First-principles data

Within PBEsol, ZrTi3C4 in Pm-3m is found to have a linear CTE α_avg (300 K) of 6.018 ×10⁻⁶ K⁻¹, an average Grüneisen parameter at room temperature of 1.645, an isobaric heat capacity Cp at room temperature of 143.60 J/(mol K) and a third-law entropy at 298.15 K of 109.04 J/(mol K).
Within a learned potential, quasi-harmonic to first order, at constant pressure, on a structure that the potential relaxed and DFT didn't, La3Tl4Ge in I4/mcm is found to have a constant-pressure heat capacity at room temperature from a machine-learning potential of 200.8 J/(mol K).
Within PET-OMAD-S (machine-learned potential), BaPd2P2 in I4/mmm is found to have a lowest q = 0 optical phonon frequency ν_opt (minus sign if imaginary) of 61.58 cm-1, a linear CTE α_avg (300 K) of 17.11 ×10⁻⁶ K⁻¹, an average Grüneisen parameter at room temperature of 2.519, an isobaric heat capacity Cp at room temperature of 122.75 J/(mol K) and a third-law entropy at 298.15 K of 185.40 J/(mol K).
ZnRu2Se4S in Pca2_1 was studied in r²SCAN, harmonic, where its ω_upper/ω_lower of the lowest phonon gap (r2SCAN, 1 if none) equals 1, its r2SCAN zero-point vibrational energy equals 38.4 meV/atom and its r2SCAN vibrational entropy at 298 K equals 224.0 J/(mol K).
Within PET-OMAD-S (machine-learned potential), Ga3AlP4 in P3m1 is found to have a lowest q = 0 optical phonon frequency ν_opt (minus sign if imaginary) of 59.36 cm-1, a linear CTE α_avg (300 K) of 5.130 ×10⁻⁶ K⁻¹, a linear thermal expansivity normal to the c-axis at room temperature of 5.704 ×10⁻⁶ K⁻¹, a linear thermal expansivity along c at room temperature of 3.984 ×10⁻⁶ K⁻¹, an average Grüneisen parameter at room temperature of 0.679 and an isobaric heat capacity Cp at room temperature of 173.84 J/(mol K).
Within PBEsol, calcite-type indium borate (InBO3) is found to have a lowest q = 0 optical phonon frequency ν_opt (minus sign if imaginary) of 149.5 cm-1, a linear CTE α_avg (300 K) of 4.777 ×10⁻⁶ K⁻¹, an average Grüneisen parameter at room temperature of 0.889, an isobaric heat capacity Cp at room temperature of 81.05 J/(mol K) and a third-law entropy at 298.15 K of 78.70 J/(mol K).
tantalum phosphide (TaP) in I4_1md was studied in PBEsol, quasi-harmonic to first order, at constant pressure, where its Cp at room temperature (PBEsol) equals 43.6 J/(mol K).
HgCdTe2 in P-4m2 was studied in PBEsol, where its lowest q = 0 optical phonon frequency ν_opt (minus sign if imaginary) equals 25.57 cm-1, its average Grüneisen parameter at room temperature equals 0.573, its isobaric heat capacity Cp at room temperature equals 98.00 J/(mol K) and its third-law entropy at 298.15 K equals 201.56 J/(mol K).